DFT results

Q: What does optB86b-vdW give for HgZnO2 in P-4m2?
A: The crystal density is 8.48 g/cm3, the energy relative to competing phases is 100 meV per atom and the density of states at the Fermi energy is 0.03 per eV per atom.

Q: What does LDA give for CsCl-type AuZn (biaxially strained by +0.8% in the (001) plane)?
A: The near-Fermi-level density of states (DOS, window half-width ≈ 0.2 eV) is 0.230 states/eV per atom and the average band velocity magnitude at E_F is 14.90 10⁵ m/s.

Q: What does HSE06 give for ScGaN2 in Pmc21?
A: The calculated band gap is 3.66 eV.

Q: What does r2SCAN give for BaCaSn in I4/mmm, no. 139?
A: The crystal density is 4.17 g/cm3, the cohesion energy is 3.15 eV per atom and the density of states at the Fermi energy is 0.044 per eV per atom.

Task: estimate the r2SCAN result for Rb3La2Ta3O12 in P1.
Answer: V/N 15.1 A^3/atom

Q: What does rSCAN give for KF in Fm-3m, no. 225 (P = 10 GPa) (remark: doubtful)?
A: The hole effective mass m_h* harmonically averaged over directions is 2.648 m_e.

Task: estimate the PBEsol result for ScAuGe in P6_3mc, no. 186 (biaxially strained by -4.5% in the (0001) plane) (remark: doubtful).
Answer: near-Fermi-level density of states (DOS, window half-width ≈ 0.2 eV) 0.223 states/eV per atom

Q: What does PBEsol give for MgSiS3 in R-3, no. 148?
A: The hole effective mass m_h* harmonically averaged over directions is 0.666 m_e, the modulus of rigidity (Hill average) is 45.05 GPa, the polycrystalline Young's modulus (Hill) is 114.9 GPa, the elastic stiffness coefficient c11 is 163.2 GPa and the elastic stiffness coefficient c12 is 65.96 GPa.

Task: estimate the LDA result for a (010)-oriented Ga3AlN4 surface in Cm, no. 8 (6.3 Å thick film).
Answer: surface formation energy 2.20 J/m2

Task: estimate the MACE-MPA-0 (machine-learned potential) result for Al2NP in P-4m2, no. 115 (fixed Ga2NP cell).
Answer: modulus of rigidity (Hill average) 46.92 GPa, polycrystalline Young's modulus (Hill) 118.6 GPa, elastic stiffness coefficient c11 126.7 GPa, elastic stiffness coefficient c12 40.48 GPa, elastic stiffness coefficient c13 72.70 GPa and elastic stiffness coefficient c33 141.1 GPa

Q: What does PET-OMat give for Yb2NiAg2Zn4 in Cm, no. 8?
A: The isochore slope dP/dT at 300 K computed with a machine-learned force field is 4.86 MPa/K.

Q: What does HSE06+D3 give for TaS2Br2 in P-1, no. 2?
A: The calculated minimum direct energy gap is 2.42 eV, the crystal density is 5.82 g/cm3 and the energy relative to competing phases is 9 meV per atom.

Q: What does r²SCAN+rVV10 give for Ba2MgPoO6 in Fm-3m, no. 225?
A: The magnetic moment per atom is 0.00 μB per atom.

Q: What does r2SCAN give for Pa3Ge in Pm-3m, no. 221?
A: The magnetic moment per atom is 0.00 μB per atom.

Q: What does r2SCAN give for NaBaAg in P-6m2?
A: The crystal density is 4.18 g/cm3, the energy relative to competing phases is 108 meV per atom, the cohesion energy is 2.06 eV per atom and the density of states at the Fermi energy is 0.44 per eV per atom.

Task: estimate the PBE+D3(BJ) result for a sheet of VS2 in P-3m1 (2 layers).
Answer: cleavage energy E_cl 0.64 J/m2

Q: What does PBEsol with the coupling to phonons give for Li2ScIn in Fm-3m, no. 225?
A: The γ is 3.46 mJ/(mol K²).

Task: estimate the PBE+D3 result for an atomically thin sheet of SnTe2 (parallel bilayer, Te-on-Te stacking) (remark: doubtful).
Answer: near-Fermi-level density of states (DOS, window half-width ≈ 0.2 eV) 0.453 states/eV per atom

Task: estimate the HSE06 result for perovskite KNiF3 in Pm-3m, no. 221.
Answer: magnetic moment per atom 0.00 μB per atom

Q: What does r²SCAN+rVV10 give for Zn2NbOCl6 in C2/m?
A: The V/N is 22.1 A^3/atom.

Task: estimate the r2SCAN result for Hg3Te2S in Imm2, no. 44 (temperature: 300).
Answer: S (undoped, 300 K, both scattering models in agreement) -39 μV/K

Q: What does r2SCAN give for ThGeTe in P4/nmm?
A: The crystal density is 8.67 g/cm3, the cohesion energy is 5.13 eV per atom and the density of states at the Fermi energy is 0.21 per eV per atom.
Measurements on ThGeTe (tetragonal) find a density of 8.97 g/cm³ (powder, X-ray density).

Task: estimate the PBEsol+DMFT at 600 K with a fixed double counting result for Ti4CoNi5Sn4 in I-42m, no. 121 (double counting: fixed, kelvin: 600).
Answer: share of the density of states projected onto magnetic ions at the poorer gap edge in dynamical mean-field theory (0 if there is no gap or a wide band sets it) 0.0 %

Q: What does HSE06 give for Rb2NiSb2 in Cmcm?
A: The calculated minimum direct energy gap is 1.46 eV.